Simulation summary

| compound | symmetry | method | result |
|---|---|---|---|
| HfPt5Si | #123 | DFT-r2SCAN | electric field gradient asymmetry η at the hafnium nucleus 0.00; main component V_zz of the EFG tensor at Si 0.87 ×10²¹ V/m²; electric field gradient asymmetry η at the silicon nucleus 0.00 |
| LaCu3Rh4O12 | Im-3 | r2SCAN+U | electric field gradient asymmetry η at the rhodium nucleus 0.00; main component V_zz of the EFG tensor at O 8.72 ×10²¹ V/m²; electric field gradient asymmetry η at the oxygen nucleus 0.85; magnitude of the O quadrupole coupling constant 5.40 MHz; O NQR frequency ν_NQR (highest line) 1.46 MHz |
| NiPt12Cu6 | #148 | DFT-r2SCAN | electric field gradient asymmetry η at the nickel nucleus 0.00; main component V_zz of the EFG tensor at Cu 0.86 ×10²¹ V/m²; electric field gradient asymmetry η at the copper nucleus 0.83 |
| RbLi2PbF5 | #123 | DFT-r2SCAN | electric field gradient asymmetry η at the lead nucleus 0.00 |
| HfPt5Sb | #123 | DFT-r2SCAN | electric field gradient asymmetry η at the hafnium nucleus 0.00; main component V_zz of the EFG tensor at Sb -1.22 ×10²¹ V/m²; electric field gradient asymmetry η at the antimony nucleus 0.00 |
| BaMg2PdAl | #123 | DFT-r2SCAN | electric field gradient asymmetry η at the palladium nucleus 0.00; magnitude of the Pd quadrupole coupling constant 45.3 MHz; Pd NQR frequency ν_NQR (highest line) 13.6 MHz; main component V_zz of the EFG tensor at Al -5.32 ×10²¹ V/m²; electric field gradient asymmetry η at the aluminum nucleus 0.00; magnitude of the Al quadrupole coupling constant 18.9 MHz |
| LiCa3OsO6 | #167 | DFT-r2SCAN | electric field gradient asymmetry η at the lithium nucleus 0.00; Li NQR frequency ν_NQR (highest line) 0.012 MHz; main component V_zz of the EFG tensor at Ca -1.44 ×10²¹ V/m²; electric field gradient asymmetry η at the calcium nucleus 0.21 |
| LaCu4Au8 | I4/mmm | DFT-r2SCAN | electric field gradient asymmetry η at the lanthanum nucleus 0.00; main component V_zz of the EFG tensor at Cu 2.96 ×10²¹ V/m²; electric field gradient asymmetry η at the copper nucleus 0.56 |
| Na4BaPd3F12 | Im-3 | DFT-r2SCAN | electric field gradient asymmetry η at the fluorine nucleus 0.04 |
| Zr2CBi2 | #166 | r2SCAN+rVV10 | electric field gradient asymmetry η at the bismuth nucleus 0.00; magnitude of the Bi quadrupole coupling constant 907 MHz; Bi NQR frequency ν_NQR (highest line) 151 MHz |
| BaSr2CaPd | #123 | DFT-r2SCAN | electric field gradient asymmetry η at the calcium nucleus 0.00; magnitude of the Ca quadrupole coupling constant 3.72 MHz; Ca NQR frequency ν_NQR (highest line) 0.797 MHz |
| CaCu3Ga2Sb2O12 | Pn-3 | r2SCAN+U | electric field gradient asymmetry η at the gallium nucleus 0.00; magnitude of the Ga quadrupole coupling constant 1.84 MHz; Ga NQR frequency ν_NQR (highest line) 0.921 MHz; main component V_zz of the EFG tensor at Sb -1.28 ×10²¹ V/m²; electric field gradient asymmetry η at the antimony nucleus 0.00; magnitude of the Sb quadrupole coupling constant 16.8 MHz |
| PdPt2Ag | R-3m | DFT-r2SCAN | electric field gradient asymmetry η at the palladium nucleus 0.00; main component V_zz of the EFG tensor at Ag -4.33 ×10²¹ V/m²; electric field gradient asymmetry η at the silver nucleus 0.00 |
| Cu3HfSe4 | #215 | DFT-r2SCAN | electric field gradient asymmetry η at the selenium nucleus 0.00 |
| BaZr3O4F6 | #225 | DFT-r2SCAN | electric field gradient asymmetry η at the oxygen nucleus 0.00; magnitude of the O quadrupole coupling constant 0.753 MHz; O NQR frequency ν_NQR (highest line) 0.226 MHz; main component V_zz of the EFG tensor at F 8.44 ×10²¹ V/m²; electric field gradient asymmetry η at the fluorine nucleus 0.05 |
| HfFePt2 | P4/mmm | DFT-r2SCAN | electric field gradient asymmetry η at the hafnium nucleus 0.00; main component V_zz of the EFG tensor at Fe 6.16 ×10²¹ V/m²; electric field gradient asymmetry η at the iron nucleus 0.00 |
| LaPdGeSi2 | #107 | DFT-r2SCAN | electric field gradient asymmetry η at the germanium nucleus 0.00; magnitude of the Ge quadrupole coupling constant 18.0 MHz; Ge NQR frequency ν_NQR (highest line) 3.00 MHz; main component V_zz of the EFG tensor at Si 4.32 ×10²¹ V/m²; electric field gradient asymmetry η at the silicon nucleus 0.25 |